Simulation summary

Si5B2O13 in C2; r2SCAN+rVV10; magnetic moment per formula unit: 0.00 μB